| Compound | Symmetry | Method | Result |
|---|---|---|---|
| RuNiP | P4/nmm | r²SCAN | states at the Fermi level per eV per atom of its element (Ni 3d) 0.38; states at the Fermi level per eV per atom of its element (Ru 4d) 0.61; states at the Fermi level per eV per atom of its element (P 3p) 0.11 |
| SnPt2Sc2 | C2/c | r²SCAN | states at the Fermi level per eV per atom of its element (Sc 3d) 0.73; states at the Fermi level per eV per atom of its element (Pt 5d) 0.14; states at the Fermi level per eV per atom of its element (Sn 5s) 0.024; states at the Fermi level per eV per atom of its element (Sn 5p) 0.27 |
| full-Heusler TiMn2Si | - | r²SCAN | states at the Fermi level per eV per atom of its element (Mn 3d) 1.10; states at the Fermi level per eV per atom of its element (Ti 3d) 0.12; states at the Fermi level per eV per atom of its element (Si 3p) 0.021 |
| PaCuNaSe4 | P21/m | r²SCAN | states at the Fermi level per eV per atom of its element (Cu 3d) 0.056; states at the Fermi level per eV per atom of its element (Pa 6d) 0.031; states at the Fermi level per eV per atom of its element (Pa 5f) 0.44; states at the Fermi level per eV per atom of its element (Se 4p) 0.075 |
| PtSr2GeN | P21/m | r²SCAN | states at the Fermi level per eV per atom of its element (Sr 4d) 0.32; states at the Fermi level per eV per atom of its element (Pt 5d) 0.18; states at the Fermi level per eV per atom of its element (Ge 4s) 0.075; states at the Fermi level per eV per atom of its element (Ge 4p) 0.32; states at the Fermi level per eV per atom of its element (N 2p) 0.23 |
| VNiZn2 | P4/mmm | r²SCAN | states at the Fermi level per eV per atom of its element (V 3d) 0.42; states at the Fermi level per eV per atom of its element (Ni 3d) 0.31; states at the Fermi level per eV per atom of its element (Zn 3d) 0.006 |
| Al3MgGe3 | R-3 | r²SCAN | states at the Fermi level per eV per atom of its element (Al 3p) 0.089; states at the Fermi level per eV per atom of its element (Ge 4s) 0.018; states at the Fermi level per eV per atom of its element (Ge 4p) 0.46 |
| Ca2Mg5Ag4 | Fmmm | r²SCAN | states at the Fermi level per eV per atom of its element (Ca 3d) 0.62; states at the Fermi level per eV per atom of its element (Ag 4d) 0.024 |